Computed values

RuAl (space group P4/mmm) was studied in MS0, where its conventional cell volume (2 atoms) equals 26.43 Å³.

Hf3SSe5 (space group R3) was studied in rVV10, where its conventional cell volume (hexagonal axes, Z = 3) equals 683.5 Å³.

Within r²SCAN, BaLa2Cu2O6 (space group I4/mmm) is found to have a conventional cell volume (22 atoms) of 308.0 Å³.

NiRu7 (space group P-6m2) was studied in PBEsol, where its conventional cell volume (8 atoms) equals 104.1 Å³.

ZrTi3Se8 (space group P-3m1) was studied in rev-vdW-DF2, where its conventional cell volume equals 269.0 Å³ and its number of atoms in the cell equals 12.

zinc-blende BP (space group F-43m) was studied in r²SCAN, where its conventional cell volume (8 atoms) equals 93.08 Å³.

Within PBEsol, Zr3P2Te (space group R-3m) is found to have a conventional cell volume (hexagonal axes) of 712.8 Å³, a number of formula units Z of 6 and a volume per atom of 19.80 Å³.

Within r²SCAN, Zr5Sb3 (space group P6_3/mcm) is found to have a conventional cell volume (Z = 2) of 361.8 Å³ and a volume per atom of 22.61 Å³.

Ta2FeSi2 (space group P4/mbm) was studied in mBEEF, where its conventional cell volume (10 atoms) equals 137.5 Å³ and its volume per atom equals 13.75 Å³.

Cs2RbHfF7 (space group P4/mbm) was studied in r²SCAN, where its conventional cell volume (Z = 2) equals 460.5 Å³.

Within MACE-MPA-0 (machine-learned potential), Sc6Pb2S (space group P-3m1) is found to have a conventional cell volume (Z = 1) of 206.8 Å³.

coesite (SiO2) (space group C2/c) was studied in MACE-MPA-0 (machine-learned potential), where its conventional cell volume equals 570.4 Å³ and its number of formula units Z equals 16.

Within r²SCAN, Sc3S2 (space group R-3m) is found to have a conventional cell volume (hexagonal axes, 15 atoms) of 293.2 Å³ and a volume per atom of 19.55 Å³.

Within r²SCAN, ZrPtSn (space group F-43m) is found to have a conventional cell volume of 259.3 Å³ and a number of atoms in the cell of 12.

Sc3MoRu4 (space group P4/mmm) was studied in r²SCAN, where its conventional cell volume (Z = 1) equals 126.9 Å³.

Li3NbO4 (space group C2/m) was studied in HSE06, where its conventional cell volume equals 148.6 Å³ and its number of formula units Z equals 2.